Calculated properties

r2SCAN+U run on Ba5Ho8Mn4O21 (I4/m) finished: main component Vzz of the EFG tensor at Mn = 4.64 ×10²¹ V/m², (Vxx − Vyy)/Vzz at the Mn site = 0.18, magnitude of the Mn quadrupole coupling constant = 37.0 MHz, highest NQR transition frequency for Mn = 11.0 MHz
HSE12s run on MgSc4Al5 (P4/mmm), (110) surface, 4.5 Å film (remark: doubtful: it includes the strain energy of another functional's geometry) finished: surface energy = 1.1 J/m2
r2SCAN+rVV10 run on monoclinic AlVTe2O8 (P21/c) finished: main component Vzz of the EFG tensor at Al = -1.89 ×10²¹ V/m², (Vxx − Vyy)/Vzz at the Al site = 0.75, magnitude of the Al quadrupole coupling constant = 6.69 MHz, highest NQR transition frequency for Al = 1.84 MHz, main component Vzz of the EFG tensor at V = 2.86 ×10²¹ V/m², (Vxx − Vyy)/Vzz at the V site = 0.71
r2SCAN+rVV10 run on Tl2InSnBr5 (Cmc21) finished: average QTAIM charge of Tl = 0.69 e, average QTAIM charge of In = 0.71 e, average QTAIM charge of Sn = 1.18 e, average QTAIM charge of Br = -0.65 e